r2SCAN run on Ca2Y2In3 in R-3m finished: Y–In nearest-neighbor distance = 3.19 angstrom, Ca–In nearest-neighbor distance = 3.28 angstrom
r2SCAN run on barium uranate (BaUO4) in Pbcm, (001)-oriented surface, O termination above UO, from the bulk band edges finished: surface ionization potential = 5.68 eV
r2SCAN+rVV10 run on In2SiTe5 in Cmc21 finished: net spin moment = 0.00 Bohr magnetons per atom
LDA run on Y4BiTe3 in Cmmm finished: N(E) within ~0.4 eV of EF = 0.474 states/eV per atom